1. BaCuGaP2 (C2/m, no. 12): r2SCAN shifted to the HSE06 gap refractive index for 589 nm light polarised parallel to the b-axis 3.57, n(589 nm) nearly ⊥ ab 3.97, index of refraction at 5° to the a-axis for a wavelength of 589 nm 4.33
2. Cr(O2)F4 (P-1, no. 2): r2SCAN+rVV10 shifted to the HSE06 gap principal refractive index at 589 nm (axis inclined 45° to c) 0.88, index of refraction at 17° to the a-axis for a wavelength of 589 nm 1.63, index of refraction at 589 nm along a principal axis tilted 30° from b 1.90
3. MgNiP4O12 (C2/c, no. 15): r2SCAN+U shifted to the HSE06 gap refractive index at 589 nm for light polarized almost perpendicular to the bc plane 1.61, refractive index for 589 nm light polarised parallel to the b-axis 1.62, principal refractive index at 589 nm (axis inclined 9° to c) 1.64
4. Cs2TlPaF8 (I-4m2, no. 119): r2SCAN shifted to the HSE06 gap real part of the refractive index at 589 nm with the electric field perpendicular to c 1.61, c-axis refractive index at 589 nm 1.62
5. WSb3(PO4)6 (R3, no. 146): r2SCAN+U shifted to the HSE06 gap real part of the refractive index at 589 nm with the electric field perpendicular to c 1.73, c-axis refractive index at 589 nm 1.69
6. DyErAg2Te4 (Cmm2): r2SCAN+rVV10 shifted to the HSE06 gap refractive index along the a axis at 589 nm 3.78, refractive index for 589 nm light polarised parallel to the b-axis 3.78, c-axis refractive index at 589 nm 3.71
7. NaPaS3 (R-3, no. 148): r2SCAN+rVV10 shifted to the HSE06 gap real part of the refractive index at 589 nm with the electric field perpendicular to c 2.60, c-axis refractive index at 589 nm 2.34
8. Bi3TiNbO9 (bismuth titanium niobate) (P21, no. 4): r2SCAN shifted to the HSE06 gap n(589 nm) nearly ⊥ ab 2.42, refractive index for 589 nm light polarised parallel to the b-axis 2.43, index of refraction at 5° to the a-axis for a wavelength of 589 nm 2.48
9. KAgCrCl6 (C2, no. 5): r2SCAN+U+rVV10 shifted to the HSE06 gap principal refractive index at 589 nm (axis inclined 30° to c) 1.83, index of refraction at 33° to the a-axis for a wavelength of 589 nm 2.17, refractive index for 589 nm light polarised parallel to the b-axis 2.82
10. CaCuScSe3 (P21/m, no. 11): r2SCAN shifted to the HSE06 gap index of refraction at 31° to the a-axis for a wavelength of 589 nm 2.91, refractive index for 589 nm light polarised parallel to the b-axis 3.07, principal refractive index at 589 nm (axis inclined 45° to c) 3.18
11. C7H4Ag2O6S (C2/c): r2SCAN+rVV10 shifted to the HSE06 gap refractive index for 589 nm light polarised parallel to the b-axis 1.84, n(589 nm) nearly ⊥ ab 1.90, index of refraction at 6° to the a-axis for a wavelength of 589 nm 2.06